Simulation summary

formula; space group; functional; result
Pd2Ir2La3Si4; Immm; DFT-r2SCAN; "states at the Fermi level per eV per atom of its element (La 5d) 0.94; states at the Fermi level per eV per atom of its element (La 4f) 0.099; states at the Fermi level per eV per atom of its element (Ir 5d) 0.27; states at the Fermi level per eV per atom of its element (Pd 4d) 0.21; states at the Fermi level per eV per atom of its element (Si 3p) 0.47"
Fe8Nb3Ti; R3m; DFT-r2SCAN; "states at the Fermi level per eV per atom of its element (Ti 3d) 0.85; states at the Fermi level per eV per atom of its element (Nb 4d) 1.33; states at the Fermi level per eV per atom of its element (Fe 3d) 0.57"
InPt2La; Amm2; DFT-r2SCAN; "states at the Fermi level per eV per atom of its element (La 5d) 0.25; states at the Fermi level per eV per atom of its element (La 4f) 0.036; states at the Fermi level per eV per atom of its element (Pt 5d) 0.12; states at the Fermi level per eV per atom of its element (In 5s) 0.075; states at the Fermi level per eV per atom of its element (In 5p) 0.22"
CuCs4Sb2Br12; C2/m; r2SCAN+U+rVV10; "states at the Fermi level per eV per atom of its element (Cu 3d) 0.40; states at the Fermi level per eV per atom of its element (Sb 5s) 0.22; states at the Fermi level per eV per atom of its element (Sb 5p) 0.023; states at the Fermi level per eV per atom of its element (Br 4p) 0.15"
Pt2La3Ca; Pmc2_1; DFT-r2SCAN; "states at the Fermi level per eV per atom of its element (Ca 3d) 0.47; states at the Fermi level per eV per atom of its element (La 5d) 1.03; states at the Fermi level per eV per atom of its element (La 4f) 0.11; states at the Fermi level per eV per atom of its element (Pt 5d) 0.15"
Al2Ga4Y3; C2/m; DFT-r2SCAN; "states at the Fermi level per eV per atom of its element (Y 4d) 0.68; states at the Fermi level per eV per atom of its element (Ga 4s) 0.012; states at the Fermi level per eV per atom of its element (Ga 4p) 0.16; states at the Fermi level per eV per atom of its element (Al 3p) 0.21"
GaFeNb4; P4/mcc; DFT-r2SCAN; "states at the Fermi level per eV per atom of its element (Nb 4d) 0.87; states at the Fermi level per eV per atom of its element (Fe 3d) 0.99; states at the Fermi level per eV per atom of its element (Ga 4s) 0.018; states at the Fermi level per eV per atom of its element (Ga 4p) 0.20"
NiCo2Y3; P4/mmm; DFT-r2SCAN; "states at the Fermi level per eV per atom of its element (Y 4d) 0.42; states at the Fermi level per eV per atom of its element (Co 3d) 0.17; states at the Fermi level per eV per atom of its element (Ni 3d) 0.24"